Computed values

DFT (PBEsol) predicts that Ga7Pd2Y3 (No. 166) has a calculated band gap of 0.00 eV.
DFT (PBEsol) gives CuGaO2 (Fdd2) (remark: doubtful: the average over energy may be far from the value at the Fermi level itself, and can even change the other way) a N(E) within ~0.4 eV of EF of 0.691 states/eV per atom.
r²SCAN + SOC gives electrons in the conduction band of antifluorite Mg2Si (remark: The undoped crystal's own electrons and holes change the coefficient by 10 μV/K or more up to 10¹⁹ per cm³ at 600 K and up to 10¹⁹ at 900 K, and the second set's often at heavier doping and lower temperature too. Those values hang on the gap, and on giving electrons and holes the same relaxation time. r2SCAN usually makes a gap too narrow. HSE06 gives these bands a gap of 0.55 eV) a peak relaxation-time-normalized power factor at 300 K of 14 ×10¹⁰ W/(m K² s), a peak relaxation-time-normalized power factor at 600 K of 51 ×10¹⁰ W/(m K² s) and a peak relaxation-time-normalized power factor at 900 K of 100 ×10¹⁰ W/(m K² s).
r²SCAN+rVV10 predicts that RhPt3Te8 (No. 12) has a width of the hyperbolic region of 0.00 eV and an avg. Im ε_inter for λ from 800 to 2500 nm of 33.
r²SCAN+U predicts that PtNiBi2O8 (No. 10) has an absolute local spin moment on Ni including SOC of 1.64 μ_B.
r²SCAN+rVV10 predicts that tetragonal ZrOS (P4/nmm) has a bulk modulus B0 of 184 GPa.
r2SCAN meta-GGA predicts that Bi3Te4 (No. 166) has an rms Fermi velocity of 7.06 10⁵ m/s, an unscreened plasma frequency along a of 4.73 eV, a plasma frequency for light polarized along b of 4.73 eV and an ωp,c of 3.07 eV.
DD-r²SCANH predicts that Na2SO4 (Fd-3m) has a calculated band gap of 9.57 eV.
r²SCAN+rVV10 gives Cs2AgPdBr5 (P4/mmm) a ΔE_hull of 8 meV atom⁻¹, a cohesive energy of the solid of 3.02 eV atom⁻¹ and a crystallographic density Dx of 4.85 g/cm3.
r²SCAN shifted to the HSE06 gap gives cubic antiperovskite Ca3GeO (No. 221) a long-wavelength refractive index of 3.75, an electronic contribution to the dielectric constant of 14.1, a 589 nm refractive index of 3.28, a threshold energy for direct absorption of 1 per micrometer of 0.48 eV, a calculated onset–gap separation (E_onset − E_gap) of 0.00 eV and a threshold energy for direct absorption of 10 per micrometer of 1.20 eV.
HSE06 + SOC predicts that Ca4Ni3C5 (C2/m) has a ratio of electrical conductivity to relaxation time at 300 K without doping of 46 ×10¹⁸ per Ω m s, a ratio of electrical conductivity to relaxation time at 600 K without doping of 46 ×10¹⁸ per Ω m s and a ratio of electrical conductivity to relaxation time at 900 K without doping of 48 ×10¹⁸ per Ω m s.
r²SCAN+rVV10 gives a film of trititanium aluminide (10-10) [P63/mmc] on aluminum antimonide (110) [F-43m] (remark: this method failed a lab check: work of separation) a work of separation W_sep of 2.14 J/m2.